Computed values

hexagonal ZnCuSr2Si2 in P-6m2, hexagonal | r2SCAN | unit cell volume (6 atoms): 139.6 Å³
TaSi3C4 in P3m1 | PBEsol | unit cell volume (8 atoms): 90.22 Å³
Zr2TiZn in P4/mmm | WC | unit cell volume: 74.90 Å³ | number of atoms in the cell: 4
orthorhombic PtAgIrNb in Pmmm, orthorhombic | PBEsol | unit cell volume (Z = 1): 62.03 Å³
K4BaY6S12 in C2/m | r²SCAN+rVV10 | unit cell volume: 1228 Å³ | number of formula units Z: 2
tetragonal CoIrMo4Si2 in P-4m2, tetragonal | PBEsol | unit cell volume (8 atoms): 109.5 Å³
tetragonal Al6CrTi in P4/mmm, tetragonal | r2SCAN | unit cell volume (8 atoms): 121.0 Å³
cubic NiMo3 in Pm-3m, cubic | LDA | unit cell volume (4 atoms): 54.90 Å³
fluorite-type SnO2 in Fm-3m | SevenNet-l3i5 (machine-learned potential) | unit cell volume (12 atoms): 136.0 Å³
cubic AuBaSi in P213, cubic | r2SCAN | unit cell volume (12 atoms): 317.9 Å³
rhombohedral PtCdH6 in R-3, rhombohedral | WC | unit cell volume (hexagonal axes): 210.1 Å³ | number of formula units Z: 3
Sn2CdZnO4 in P4/mmm | PBEsol | unit cell volume: 110.4 Å³ | number of formula units Z: 1
rhombohedral CuSc5Se6S2 in R3m, rhombohedral | PBEsol | unit cell volume (hexagonal axes): 954.0 Å³ | number of atoms in the cell: 42
CeNbO4 in I41/a | SevenNet-l3i5 (machine-learned potential) | unit cell volume: 335.0 Å³ | number of atoms in the cell: 24
trigonal Ru2MgCaO6 in P312, trigonal | r2SCAN (remark: not the ground state; doubtful) | unit cell volume: 121.0 Å³ | number of atoms in the cell: 10
orthorhombic GaLaCa2S5 in Pnma, orthorhombic | r2SCAN | unit cell volume (Z = 4): 843.1 Å³